DFT results

Calculations on Mg2CdS3 (Cc, monoclinic) with PET-OMat-S (machine-learned potential) yield a conventional cell volume of 577.5 Å³ and a number of atoms in the cell of 24.

With vdW-DF-cx, we obtain for LuBiO2 (R-3m, rhombohedral) a unit-cell volume (hexagonal axes, 12 atoms) of 211.0 Å³ and a volume per atom of 17.58 Å³.

Calculations on K3F2Cl (P-3m1) with WC yield a unit cell volume of 133.4 Å³ and a number of atoms in the cell of 6.

Calculations on K4AgCuSiF12 (I4_1md, tetragonal) with r2SCAN+U+rVV10 yield a unit cell volume (Z = 4) of 1142 Å³.